Computed values

formula; symmetry; method; result
Rb2VO3F; Pnma; PBE+U; "unit cell volume 592.5 Å³; number of atoms in the cell 28"
Ta3NbCr2; P4/mmm; HISS; "unit cell volume 94.94 Å³; number of atoms in the cell 6"
RaBeCl4; C2/m; r2SCAN+rVV10; unit cell volume (Z = 4) 654.0 Å³
NbTaW2; P4/mmm; PET-OMat-S (machine-learned potential); "unit cell volume 68.41 Å³; number of formula units Z 1"
B2 MgAg; -; SCAN; "unit cell volume 35.03 Å³; number of atoms in the cell 2"
BiBa2NbO6; P4/mmm; MACE-MPA-0 (machine-learned potential); "unit cell volume 163.8 Å³; number of atoms in the cell 10; volume per atom 16.38 Å³"
V2W2Mo3; C2/m; r²SCAN; "unit cell volume 209.7 Å³; number of formula units Z 2; volume per atom 14.98 Å³"
Zr2Ti3C4N; Immm; GGA-PBEsol; unit cell volume (Z = 2) 218.8 Å³
CsCl-type CaCd; -; GGA-PBE; "unit cell volume 56.94 Å³; number of formula units Z 1"
RbAlTe2; I4/mcm; TPSS; unit cell volume (16 atoms) 563.4 Å³
MoNiRu; P-6m2; HSE; unit cell volume (3 atoms) 39.57 Å³
In3GaN4; P3m1; GGA-PBE; "unit cell volume 120.3 Å³; number of atoms in the cell 8"